formula, space group, system, method, remark, result
LaSb, No. 123, -, PBEsol+D3, doubtful, electronic DOS in a window of about ±0.2 eV centered on the Fermi energy 0.470 states/eV per atom; mean Fermi speed 4.001 10⁵ m/s
Ru2CuAl3, No. 129, "(1 0 0) surface plane, 8.5 Å film", r2SCAN, -, electronic DOS in a window of about ±0.2 eV centered on the Fermi energy 0.461 states/eV per atom
LiHf2Cl6, No. 162, at 2 GPa, AM05, -, electronic DOS in a window of about ±0.2 eV centered on the Fermi energy 0.751 states/eV per atom
CuPO2, No. 122, on the lattice of CuBO2, LDA, -, electronic DOS in a window of about ±0.2 eV centered on the Fermi energy 0.362 states/eV per atom
MgYAuCu, -, "(110) film, about 7 Å thick, with Ag for the outermost Au", HISS+SOC, doubtful, electronic DOS in a window of about ±0.2 eV centered on the Fermi energy 0.431 states/eV per atom
Nb5MoCo4, No. 123, -1.5% biaxial strain in the (001) plane, WC, -, electronic DOS in a window of about ±0.2 eV centered on the Fermi energy 1.207 states/eV per atom
CuHf2Bi3, No. 115, -, HSE06, -, electronic DOS in a window of about ±0.2 eV centered on the Fermi energy 0.373 states/eV per atom; shear modulus (VRH average) 40.88 GPa; isotropic Young's modulus in the Voigt–Reuss–Hill (VRH) scheme 106.2 GPa; second-order elastic constant C11 124.6 GPa; second-order elastic constant C12 77.49 GPa; second-order elastic constant C13 58.95 GPa
TaWMo2N4, No. 164, at 12 GPa, r2SCAN-L, -, electronic DOS in a window of about ±0.2 eV centered on the Fermi energy 0.329 states/eV per atom